Calculated properties

Cu₃Ni₂Pt (Pm, No. 6); DFT-PBEsol; conventional cell volume: 70.45 Å³; number of formula units Z: 1
Ge₂Pt₃SnTi₃ (I4̄m2, No. 119); WC; conventional cell volume (18 atoms): 325.3 Å³
Sr₂GeO₄ (strontium orthogermanate) (I4/mmm, No. 139); rigid-ion Morse (force field); conventional cell volume (14 atoms): 184.0 Å³; volume per atom: 13.14 Å³
ZrGeO₄ (zirconium germanate) (I4₁/amd, No. 141); rigid-ion Morse (force field); conventional cell volume (Z = 4): 283.5 Å³
FeO₆Sr₂Ti (P4/mbm, No. 127); DFT-r2SCAN; conventional cell volume: 231.6 Å³; number of atoms in the cell: 20; volume per atom: 11.58 Å³
K (potassium metal) (Im3̄m, No. 229); MACE-MPA-0 (machine-learned potential); conventional cell volume (2 atoms): 149.6 Å³
Co₂Cu₆Pd₃Pt₅ (P1, No. 1); PET-OMat-S (machine-learned potential); conventional cell volume (Z = 1): 217.6 Å³
rock-salt NaBr (Fm-3m); r²SCAN+D3(BJ)-ATM; conventional cell volume: 205.6 Å³; number of formula units Z: 4; volume per atom: 25.70 Å³
cubic perovskite strontium stannate; DFT-r2SCAN; conventional cell volume: 67.28 Å³; number of atoms in the cell: 5
ordered MoS₁.₂₅Se₀.₇₅ (Cm, No. 8); GFN1-xTB (tight binding) (remark: doubtful: it relaxed to a cell whose proportions differ from the given one's by over 8%); conventional cell volume (24 atoms): 448.1 Å³; volume per atom: 18.67 Å³
ZrO2 (P42/nmc); MS-PBEl; conventional cell volume: 69.26 Å³; number of atoms in the cell: 6
GaTc₂Zr₃ (P3̄m1, No. 164); DFT-r2SCAN; conventional cell volume: 108.1 Å³; number of formula units Z: 1
MgIn₂Se₄ (magnesium indium selenide) (R3̄m, No. 166); r²SCAN+rVV10; conventional cell volume (hexagonal axes): 570.4 Å³; number of atoms in the cell: 21
2H-YCuO2 (P63/mmc); PET-OMat-S (machine-learned potential); conventional cell volume: 124.4 Å³; number of atoms in the cell: 8
AlB3P4 (R3m); DFT-PBEsol; conventional cell volume (hexagonal axes, Z = 3): 322.4 Å³
Au₅GaSb (P4/mmm, No. 123); DFT-r2SCAN; conventional cell volume (Z = 1): 134.2 Å³; volume per atom: 19.17 Å³